formula, space group, system, method, remark, result, observed
ScF₃ (100) deposited on LiF (100), -, -, r²SCAN+rVV10, -, work of separation 0.205 J/m²; shortest distance across 1.93 Å; interface dipole -0.0366 eV, -
Rb₂UBrCl₆, P1, -, r²SCAN+U, -, energy above hull 58 meV/atom; density 2.84 g/cm³, -
NaBeInBr4, P21/m, -, r²SCAN+rVV10, -, electron density of states mass 0.77 m_e; effective density of conduction states at 300 K 1.7e+19 per cm³; distance to the next conduction band 0.38 eV; hole mass 0.91 m_e; hole density of states mass 1.5 m_e; effective density of valence states at 300 K 4.4e+19 per cm³, -
La3AgSiSe7, P63, "F on Se's site, site 2b at 1/3 2/3 0.24, in the growth that favours it most", r²SCAN with HSE06 band edges, -, formation energy with Fermi level in mid gap 1.20 eV, -
columbite-type MgV2O6, Pbcn, "O vacancy, site 8d at 0.08 0.12 0.6, in the growth that favours it most", r²SCAN with HSE06 band edges, further charges may be stable, formation energy with Fermi level at valence band top (charge +2) -3.05 eV; formation energy with Fermi level at valence band top (charge +1) -0.48 eV, -
NaPbAs, P6₃mc, -, r²SCAN+rVV10, -, mean electron effective mass 0.25 electron masses, -
9R perovskite BaSiO₃, -, -, HSE06, -, electronic permittivity 3.57; refractive index 1.89; birefringence 0.014; reflectance below the gap 0.095; electronic polarisability 6.52 Å³ per formula unit, BaSiO3 (amorphous): refractive index = 1.646 (at 589 nm)
CsGa(SeO₄)₂, C2/m, -, r2SCAN, -, energy above hull 0.0 meV/atom; cohesive energy 3.85 eV/atom; density 4.15 g/cm³, -